Computed values

Task: estimate the r2SCAN result for SrMg2Au4Al in R-3m.
Answer: real part of the dielectric function at 633 nm -7.2 and imaginary part of the dielectric function at 633 nm 23